Within r²SCAN, monoclinic Na<sub>2</sub>ZnGe<sub>2</sub>S<sub>6</sub> (Cc, no. 9) (remark: signs depend on the cell's orientation) is found to have an electro-optical coefficient r62 of 1.55 pm/V, an electro-optical coefficient r21 of 1.54 pm/V, an electro-optical coefficient r11 of 1.11 pm/V, an electro-optical coefficient r13 of -0.86 pm/V, an electro-optical coefficient r51 of -0.81 pm/V and an electro-optical coefficient r53 of -0.56 pm/V.
Ba2BiAlS5 (Cmc21) was studied in r2SCAN and r2SCAN+rVV10 (remark: signs depend on the cell's orientation), where its electro-optical coefficient r51 equals -4.37 pm/V, its electro-optical coefficient r23 equals -2.66 pm/V, its electro-optical coefficient r33 equals -1.47 pm/V, its electro-optical coefficient r13 equals -0.84 pm/V and its electro-optical coefficient r42 equals -0.80 pm/V.
Within r2SCAN and r2SCAN+rVV10, rhombohedral aluminum telluride (Al<sub>7</sub>Te<sub>10</sub>) (R32, no. 155) (remark: signs depend on the cell's orientation) is found to have an electro-optical coefficient r11 of -0.76 pm/V and an electro-optical coefficient r41 of -0.29 pm/V.
Within r²SCAN, Sr5CaAl2O8F2 (Fmm2) (remark: signs depend on the cell's orientation) is found to have an electro-optical coefficient r42 of 0.71 pm/V, an electro-optical coefficient r23 of 0.29 pm/V, an electro-optical coefficient r51 of 0.15 pm/V, an electro-optical coefficient r33 of -0.07 pm/V and an electro-optical coefficient r13 of 0.04 pm/V.
Within r2SCAN and r2SCAN+rVV10, monoclinic selenium disulphide (C2, no. 5) (remark: signs depend on the cell's orientation) is found to have an electro-optical coefficient r63 of -3.21 pm/V, an electro-optical coefficient r43 of -2.97 pm/V, an electro-optical coefficient r52 of -1.81 pm/V, an electro-optical coefficient r12 of -1.67 pm/V, an electro-optical coefficient r41 of -1.39 pm/V and an electro-optical coefficient r32 of -1.12 pm/V.
Within r²SCAN, monoclinic Zn<sub>2</sub>Ge<sub>2</sub>As<sub>3</sub>P (C2, no. 5) (remark: signs depend on the cell's orientation) is found to have an electro-optical coefficient r52 of -2.20 pm/V and an electro-optical coefficient r22 of 0.16 pm/V.
Within r²SCAN, orthorhombic Rb<sub>6</sub>Si<sub>10</sub>O<sub>23</sub> (Amm2, no. 38) (remark: signs depend on the cell's orientation) is found to have an electro-optical coefficient r42 of 1.64 pm/V, an electro-optical coefficient r33 of -1.40 pm/V, an electro-optical coefficient r23 of 1.21 pm/V, an electro-optical coefficient r51 of -0.30 pm/V and an electro-optical coefficient r13 of -0.17 pm/V.
Within r2SCAN and r2SCAN+rVV10, NbSeO5 (P1) (remark: signs depend on the cell's orientation) is found to have an electro-optical coefficient r33 of 14.0 pm/V, an electro-optical coefficient r53 of 12.2 pm/V, an electro-optical coefficient r43 of 9.56 pm/V, an electro-optical coefficient r22 of 9.38 pm/V, an electro-optical coefficient r32 of 8.41 pm/V and an electro-optical coefficient r31 of 8.02 pm/V.
monoclinic ScAs<sub>3</sub>O<sub>9</sub> (Cc, no. 9) was studied in r²SCAN (remark: signs depend on the cell's orientation), where its electro-optical coefficient r51 equals -0.41 pm/V, its electro-optical coefficient r31 equals -0.23 pm/V, its electro-optical coefficient r53 equals -0.22 pm/V and its electro-optical coefficient r62 equals -0.22 pm/V.
Within r2SCAN and r2SCAN+rVV10, tetragonal CuInSiTe<sub>4</sub> (I-4, no. 82) (remark: signs depend on the cell's orientation) is found to have an electro-optical coefficient r41 of -5.14 pm/V, an electro-optical coefficient r63 of -4.51 pm/V, an electro-optical coefficient r51 of -2.28 pm/V and an electro-optical coefficient r13 of -2.19 pm/V.
monoclinic selenium monosulfide (C2, no. 5) was studied in r2SCAN and r2SCAN+rVV10 (remark: signs depend on the cell's orientation), where its electro-optical coefficient r63 equals -3.35 pm/V, its electro-optical coefficient r22 equals -2.49 pm/V, its electro-optical coefficient r52 equals -2.14 pm/V, its electro-optical coefficient r41 equals -2.00 pm/V, its electro-optical coefficient r12 equals 1.37 pm/V and its electro-optical coefficient r43 equals -1.10 pm/V.
Ti2FeNiSb2 (R3m) was studied in r²SCAN (remark: signs depend on the cell's orientation), where its electro-optical coefficient r33 equals 1.86 pm/V, its electro-optical coefficient r13 equals 1.34 pm/V, its electro-optical coefficient r22 equals 1.22 pm/V and its electro-optical coefficient r51 equals 1.09 pm/V.